GaSb / PET-OMAD-S (machine-learned potential) / conventional cell volume 228.1 Å³ / number of formula units Z 4
rhombohedral NaSr₂TlCl₆ [R3] / PET-OMAD-S (machine-learned potential) / unit cell volume (hexagonal axes, Z = 3) 922.1 Å³ / volume per atom 30.74 Å³
rhombohedral Tl₃SbS₃ [R3m] / HSEsol / cell volume V (hexagonal axes, 21 atoms) 576.4 Å³ / volume per atom 27.45 Å³
monoclinic Hg₂STe [Cm] / DFT (r2SCAN) / unit cell volume (32 atoms) 979.5 Å³
monoclinic Mg₂VO₄ [C2/m] / DFT (r2SCAN) / unit-cell volume 158.9 Å³ / number of formula units Z 2 / volume per atom 11.35 Å³
double perovskite LiLa₂RuO₆ / MACE-MPA-0 (machine-learned potential) / unit cell volume (20 atoms) 252.1 Å³
trigonal PbCd₂SSe₂ [P-3m1] / DFT (PBE) / unit cell volume (Z = 1) 147.4 Å³ / volume per atom 24.57 Å³
Al2SiO4(OH)2 [Pnma] / vdW-DF-cx / volume of the unit cell 359.9 Å³ / number of atoms in the cell 44
rock salt ZnSe / DFT (PBEsol) / cell volume (8 atoms) 146.3 Å³
rock salt TaN / DFT (r2SCAN) / cell volume V 84.96 Å³ / number of formula units Z 4
triclinic CuVP₂S₆ [P1] / r²SCAN+rVV10 / cell volume V (10 atoms) 199.2 Å³
tetragonal Cd₄S₂SeTe [I-42m] / DFT (LDA) / volume of the unit cell 436.3 Å³ / number of formula units Z 2 / volume per atom 27.27 Å³